Computed values

CrRhGeO6 in #102 was studied in r2SCAN+U, where its total magnetic moment per atom equals 0.1 μB/atom.
Within r2SCAN+rVV10, Rb3Mg2PuCl9 in #164 is found to have a total magnetic moment per atom of 0.4 μB/atom.
Li2MgSiSe4 in I-4 was studied in r²SCAN, where its total magnetic moment per atom equals 0.0 μB/atom.
Within optB86b-vdW, LiGe3AsTe5 in #160 is found to have a total magnetic moment per atom of 0.0 μB/atom.
Ba2SnRuO6 in #225 was studied in r²SCAN, where its total magnetic moment per atom equals 0.0 μB/atom.
Within r2SCAN+rVV10, Nb3B3C in #63 is found to have a total magnetic moment per atom of 0.0 μB/atom.
Within vdW-DF2, a slab cut parallel to the (001) plane of MoCo2 (thickness ≈ 8 Å, indexed as {0001} in the underlying hexagonal cell, Ni substituted for the outermost Co) is found to have a total magnetic moment per atom of 0.0 μB/atom.
Within GGA-PBEsol, RhCo2Pt in #119 is found to have a total magnetic moment per atom of 1.1 μB/atom.
plutonium oxide chloride in #166 was studied in r2SCAN+rVV10, where its total magnetic moment per atom equals 0.0 μB/atom.
Within r2SCAN+U, Fe5O(PO4)3 in P21/m is found to have a total magnetic moment per atom of 0.0 μB/atom.
Within r²SCAN, La3MnAlS7 in #173 (ferromagnetic) is found to have a total magnetic moment per atom of 0.4 μB/atom.
Within r²SCAN, ScNi2RhB in #123 is found to have a total magnetic moment per atom of 0.0 μB/atom.